Simulation summary

Q: What does DFT-r2SCAN give for Sr4GeSb [C2/c]?
A: The unit cell volume is 916.1 Å³ and the number of formula units Z is 4.

Task: estimate the DFT-PBEsol result for AlIn<sub>5</sub>Sb<sub>3</sub>As<sub>3</sub> [P3m1].
Answer: unit cell volume 366.0 Å³ and number of formula units Z 1